Simulation summary

| compound | symmetry | method | energy by which the lowest direct gap exceeds the band gap with the DD-r2SCANH functional [eV] |
|---|---|---|---|
| monoclinic PbCs2GeBr6 | P2_1/m | DD-r2SCANH with spin-orbit coupling | 0.10 |
| Sr2SnO4 | P42/ncm | DD-r2SCANH with spin-orbit coupling | 0.00 |
| cubic MgCaCs2F6 | Fm-3m | DD-r2SCANH with spin-orbit coupling | 0.00 |
| alpha-NaFeO2-type BiKSe2 | - | DD-r2SCANH with spin-orbit coupling | 0.28 |